Calculated properties

C10H6N4O4 (P21/c) was studied in r2SCAN+rVV10, where its electron density-of-states effective mass equals 5.9 m_e, its CB effective density of states at 300 K equals 3.6e+20 cm⁻³, its energy distance from the lowest conduction band to the next equals 0.00 eV, its effective hole mass equals 5.5 m_e, its hole DOS mass m_dh equals 8.8 m_e and its N_v at 300 K equals 6.5e+20 cm⁻³.

monoclinic NaLa(SeO3)2 (P21/c) was studied in r2SCAN meta-GGA, where its electron density-of-states effective mass equals 1.9 m_e, its CB effective density of states at 300 K equals 6.4e+19 cm⁻³, its energy distance from the lowest conduction band to the next equals 0.09 eV, its effective hole mass equals 2.6 m_e, its hole DOS mass m_dh equals 5.3 m_e and its N_v at 300 K equals 3e+20 cm⁻³.

Within r2SCAN+rVV10, K3CrS3 (C2/m) is found to have an electron density-of-states effective mass of 7.0 m_e, a CB effective density of states at 300 K of 4.7e+20 cm⁻³, a splitting between the lowest CB and the next like-spin CB of 0.00 eV, an effective hole mass of 27 m_e, a hole DOS mass m_dh of 8.7 m_e and a N_v at 300 K of 6.4e+20 cm⁻³.

Within r2SCAN meta-GGA, HfSi2O6 (C2/c) is found to have an electron density-of-states effective mass of 12 m_e, a CB effective density of states at 300 K of 9.8e+20 cm⁻³, an energy distance from the lowest conduction band to the next of 0.00 eV, an effective hole mass of 3.6 m_e, a hole DOS mass m_dh of 6.9 m_e and a N_v at 300 K of 4.6e+20 cm⁻³.

rhombohedral Ce5Gd2O13 (R3m) was studied in r2SCAN meta-GGA, where its electron density-of-states effective mass equals 13 m_e, its CB effective density of states at 300 K equals 1.2e+21 cm⁻³, its splitting between the lowest CB and the next like-spin CB equals 0.00 eV, its effective hole mass equals 20 m_e, its hole DOS mass m_dh equals 14 m_e and its N_v at 300 K equals 1.3e+21 cm⁻³.

Within r2SCAN meta-GGA, tetragonal Ba2ZnN2 (I4/mmm) is found to have an electron density-of-states effective mass of 1.4 m_e, a CB effective density of states at 300 K of 4.3e+19 cm⁻³, an energy distance from the lowest conduction band to the next of 1.23 eV, an effective hole mass of 0.96 m_e, a hole DOS mass m_dh of 2.2 m_e and a N_v at 300 K of 8.4e+19 cm⁻³.

Within r2SCAN+rVV10, tetragonal K2MgSiSe4 (I-42m) is found to have an electron density-of-states effective mass of 0.53 m_e, a CB effective density of states at 300 K of 9.8e+18 cm⁻³, an energy distance from the lowest conduction band to the next of 1.24 eV, an effective hole mass of 1.3 m_e, a hole DOS mass m_dh of 1.3 m_e and a N_v at 300 K of 3.9e+19 cm⁻³.

Within r2SCAN meta-GGA, monoclinic CaAg2US4 (Cm) is found to have an electron density-of-states effective mass of 5.3 m_e, a CB effective density of states at 300 K of 3.1e+20 cm⁻³, a splitting between the lowest CB and the next like-spin CB of 0.10 eV, an energy separation to the opposite-spin conduction band minimum of 0.70 eV, an effective hole mass of 4.9 m_e and a hole DOS mass m_dh of 4.6 m_e.

tetragonal CuMgF4 (I4/mcm) was studied in r2SCAN meta-GGA, where its electron density-of-states effective mass equals 47 m_e, its CB effective density of states at 300 K equals 8.1e+21 cm⁻³, its splitting between the lowest CB and the next like-spin CB equals 0.00 eV, its effective hole mass equals 22 m_e, its hole DOS mass m_dh equals 14 m_e and its N_v at 300 K equals 1.3e+21 cm⁻³.

Within r2SCAN meta-GGA, LiHo3Ge2O8F2 (C2/c) is found to have an electron density-of-states effective mass of 0.50 m_e, a CB effective density of states at 300 K of 8.9e+18 cm⁻³ and an energy distance from the lowest conduction band to the next of 1.31 eV.

Within r2SCAN meta-GGA, NaGe (C2/c) is found to have an electron density-of-states effective mass of 0.31 m_e, a CB effective density of states at 300 K of 4.2e+18 cm⁻³, an energy distance from the lowest conduction band to the next of 0.16 eV, an effective hole mass of 0.74 m_e, a hole DOS mass m_dh of 2.9 m_e and a N_v at 300 K of 1.3e+20 cm⁻³.

hexagonal Sr3V2O3S4 (P63) was studied in r2SCAN meta-GGA, where its electron density-of-states effective mass equals 5.6 m_e, its CB effective density of states at 300 K equals 3.3e+20 cm⁻³, its splitting between the lowest CB and the next like-spin CB equals 0.34 eV, its energy separation to the opposite-spin conduction band minimum equals 0.49 eV, its effective hole mass equals 2.0 m_e and its hole DOS mass m_dh equals 6.4 m_e.